Computed values

- CuAuO2 in P63/mmc: GGA-PBEsol (remark: doubtful) conventional cell volume (Z = 2) 92.71 Å³
- wurtzite Si₀.₅Ge₀.₅: rSCAN cell volume V 85.59 Å³, number of atoms in the cell 4, volume per atom 21.40 Å³
- Cs₂TlGaF₆ in Fm-3m: r2SCAN+rVV10 unit-cell volume (40 atoms) 752.4 Å³
- BaPdO₃ in P6₃/mmc: r²SCAN cell volume 281.4 Å³, number of formula units Z 4
- Ca₈In₂Ge in C2/m: r²SCAN volume of the unit cell 708.8 Å³, number of atoms in the cell 22
- ScAl3N4 in Pm-3m: GGA-PBEsol cell volume 73.44 Å³, number of formula units Z 1
- KF₃ in P4/mbm: r²SCAN volume of the conventional unit cell 125.1 Å³, number of formula units Z 2
- ScTe₂ in C2/m: r²SCAN unit cell volume (Z = 4) 330.9 Å³, volume per atom 27.57 Å³
- CdSiN₂ in Pna2₁: SevenNet-0 (machine-learned potential) unit cell volume 195.5 Å³, number of atoms in the cell 16
- InBi₂ in P6/mmm: GGA-PBEsol cell volume V (Z = 1) 89.64 Å³
- Ba2CuS3 in Immm: r²SCAN cell volume V (Z = 2) 323.3 Å³
- Sc4Ag2MgAl in R-3m: r²SCAN unit cell volume (hexagonal axes, Z = 3) 496.8 Å³, volume per atom 20.70 Å³
- Fe₅Co₂Ni in F222: MACE-MPA-0 (machine-learned potential) unit-cell volume 371.7 Å³, number of atoms in the cell 32
- TiIrO₄ in Pc: r²SCAN volume of the conventional unit cell (Z = 4) 254.6 Å³, volume per atom 10.61 Å³
- LiBrF in I4/mmm: GGA-PBEsol unit cell volume (12 atoms) 204.3 Å³
- TaMo₂BC in Pmc2₁: GGA-PBEsol conventional cell volume (10 atoms) 114.4 Å³